First-principles data

Crystal	Space group	Method	Result
tetragonal BiCa4ISe2	I4/mmm	hybrid DFT (HSE06)	cell volume (Z = 2) 487.7 Å³
orthorhombic CaLaMg4	Immm	DFT (r2SCAN)	cell volume (Z = 2) 349.9 Å³; volume per atom 29.16 Å³
tetragonal Fe7Pt	I4/mmm	EAM (force field)	cell volume (Z = 2) 185.0 Å³; volume per atom 11.56 Å³
orthorhombic GeTi	Cmcm	r²SCAN+rVV10	cell volume (Z = 4) 126.6 Å³
tetragonal CaN4Na2Os	I-42m	DFT (r2SCAN)	cell volume 262.7 Å³; number of formula units Z 2; volume per atom 16.42 Å³
orthorhombic B4Co3FeY2	C222	MACE-MPA-0 (machine-learned potential)	cell volume (20 atoms) 239.7 Å³; volume per atom 11.98 Å³
orthorhombic Ge2Sb2Sc5	Cmce	DFT (r2SCAN)	cell volume (36 atoms) 792.0 Å³
ScAuC2	Amm2	TM	cell volume (8 atoms) 106.8 Å³
tetragonal S4TaTl3	I-42d	DFT (r2SCAN)	cell volume (Z = 4) 968.0 Å³
VMn3P4	Pm	DFT (r2SCAN)	cell volume (Z = 1) 106.6 Å³; volume per atom 13.32 Å³
Nb4TaCN4	P-6m2	DFT (r2SCAN)	cell volume 109.6 Å³; number of atoms in the cell 10; volume per atom 10.96 Å³
orthorhombic LaO3Sc	Pnma	hybrid DFT (HSE06)	cell volume 265.0 Å³; number of atoms in the cell 20
C15 HfNi2	-	DFT-PBEsol	cell volume 317.9 Å³; number of atoms in the cell 24
monoclinic F4Zr	P21/c	DFT (r2SCAN)	cell volume (20 atoms) 240.4 Å³
orthorhombic BiFS	P212121	r²SCAN+rVV10	cell volume (12 atoms) 229.7 Å³
orthorhombic Mg3O4Zn	Cmmm	SevenNet-l3i5 (machine-learned potential)	cell volume 156.7 Å³; number of atoms in the cell 16